Calculated properties

GaIrMgPt (F-43m)
functional: r²SCAN
energy above hull (E$_{hull}$): 82 meV atom⁻¹
E$_{coh}$: 4.96 eV atom⁻¹
N(E$_F$): 0.38 per eV per atom
γ$_{bare}$: 3.64 mJ/(mol K²)
ρ$_{calc}$: 13.86 g cm⁻³
spin-orbit-corrected formation energy per atom: -0.594 eV atom⁻¹